Calculated properties

| Formula | Space group | Case | Functional | Result | experiment |
|---|---|---|---|---|---|
| Mg3ZrIr4 | P4/mmm | neutral Zr-on-Mg antisite (site 1 of 3), 32-atom cell | r2SCAN+SOC | density of states within about 0.4 eV of the Fermi level 0.332 states/eV per atom | - |
| C14H12O8S4 | P-1 | - | r2SCAN+rVV10 shifted to the HSE06 gap | computed onset above band gap 0.01 eV; onset of direct absorption at 10 per μm 3.72 eV; direct absorption at 589 nm 3.5 per μm; efficiency of an ideal solar cell 0.5 μm thick by direct absorption 22.9 % | - |
| Pd8As2P | C2/m | - | PBEsol | elastic Debye temperature 221.6 K | - |
| EuHfO3Cl | C2/m | - | r2SCAN shifted to the HSE06 gap | refractive index at 589 nm (at 48° from c) 1.89; refractive index at 589 nm (at 30° from a) 1.94; refractive index at 589 nm (along b) 2.02 | - |
| GeSb2Te4 | I-4m2 | - | r²SCAN | lattice constant a 6.080 Å; lattice constant c 12.04 Å; density 6.165 g/cm³; mean distance to the nearest neighbour 3.009 Å | GeSb2Te4 (stable, layered, R-3m): density 6.467 g/cm³ (calculated from lattice parameters) |
| HgP2 | P43212 | Te substituting for P (next to 2 P), 1 in 32 | r²SCAN | substitution energy 1.31 eV | - |
| Na3U2TiN6 | C2/m | - | HSE06 | sizes of the largest moments within atomic spheres (U) 0.87 μB | - |
| Ca3Cu2O4Cl2 | I4/mmm | (001) surface, ending in Cl over Ca | r²SCAN | moment within spheres of topmost atoms (Cu) 0.49 μB | - |